DFT (r2SCAN) predicts that Ag1 Co1 La2 (#11) has a cell volume of 207.2 Å³ and a number of atoms in the cell of 8. DFT (r2SCAN) predicts that ZnSnAs2 (zinc tin arsenide) (#160) has a cell volume (hexagonal axes) of 303.7 Å³ and a number of atoms in the cell of 12. vdW-DF3-opt2 gives Cu2CdSiS4 (Pmn21) a unit cell volume of 306.6 Å³ and a number of formula units Z of 2. r2SCAN+rVV10 gives Bi1 In1 Sn1 (#107) a unit-cell volume (Z = 2) of 167.6 Å³. DFT-PBE predicts that Ca3ReH7 (P63/mmc) has a volume of the conventional unit cell of 289.8 Å³ and a number of formula units Z of 2. GFN1-xTB (tight binding) predicts that Ge7 Si1 (#215) has a conventional cell volume of 192.2 Å³ and a number of formula units Z of 1. MACE-MPA-0 (machine-learned potential) predicts that N1 O1 Ti4 (#10) has a conventional cell volume of 73.59 Å³, a number of atoms in the cell of 6 and a volume per atom of 12.26 Å³. r2SCAN+D3(BJ)-ATM gives B1 La1 Pt3 (#99) a volume of the unit cell (Z = 1) of 83.22 Å³. DFT (LDA) predicts that B20 nickel monosilicide has a unit cell volume (8 atoms) of 86.57 Å³. DFT (r2SCAN) gives La6 Ni6 P17 (#217) a conventional cell volume (58 atoms) of 1060 Å³ and a volume per atom of 18.27 Å³. DFT-PBEsol gives HfCoPt2 (P4/mmm) (remark: doubtful: it relaxed to a cell whose proportions differ from the given one's by over 8%) a unit cell volume of 58.82 Å³ and a number of formula units Z of 1. DFT-PBEsol predicts that Ag3VSe4 (P-43m) has a unit cell volume (8 atoms) of 220.2 Å³. DFT (LDA) gives Ge2 In1 Sb1 Te5 (#156) a unit cell volume (Z = 1) of 246.8 Å³. DFT (r2SCAN) predicts that Ge1 Mn1 Nb1 (#189) has a conventional cell volume of 138.8 Å³, a number of atoms in the cell of 9 and a volume per atom of 15.42 Å³. DFT-PBEsol predicts that Sc2YGaN4 (C2/m) has a conventional cell volume of 185.9 Å³ and a number of atoms in the cell of 16. DFT (r2SCAN) predicts that LaMgRhSn2 (P4/nmm) has a volume of the unit cell (Z = 2) of 242.4 Å³ and a volume per atom of 24.24 Å³. SCAN gives LiPtIn2 (Fm-3m) a cell volume V (16 atoms) of 270.9 Å³. r2SCANh gives C49 zirconium disilicide a unit cell volume (Z = 4) of 199.8 Å³. SevenNet-0 (machine-learned potential) predicts that InAsO4 (indium arsenate) (#141) has a conventional cell volume of 305.0 Å³ and a number of formula units Z of 4. PET-OMat-S (machine-learned potential) gives L10 CoPt (#123) a unit cell volume of 26.89 Å³ and a number of atoms in the cell of 2. DFT (r2SCAN) predicts that Al1 Sc1 Y1 (#194) has a conventional cell volume of 144.6 Å³ and a number of atoms in the cell of 6. PET-OMat-S (machine-learned potential) predicts that Cd3 Mg1 S1 Se3 (#160) has a volume of the conventional unit cell (hexagonal axes) of 676.5 Å³ and a number of formula units Z of 3. r2SCAN+rVV10 predicts that IrIn4S2 (C2/m) has a unit-cell volume (Z = 2) of 331.8 Å³. DFT (r2SCAN) predicts that K1 Li2 Nb1 S4 (#121) has a unit-cell volume of 381.1 Å³ and a number of atoms in the cell of 16.